Computed values

r²SCAN+rVV10 run on Cs₃Pr₂SmTe₆ in C2/m, #12 finished: nearest-neighbour bond length d(Sm–Te) = 3.16 Å, nearest-neighbour bond length d(Pr–Te) = 3.21 Å, nearest-neighbour bond length d(Cs–Te) = 3.78 Å